When Ti3C in R-3c, rhombohedral (on the lattice of Ti3O) is calculated with HSE06, the lowest optical phonon frequency at Γ (imaginary shown as negative) is -159.9 cm⁻¹.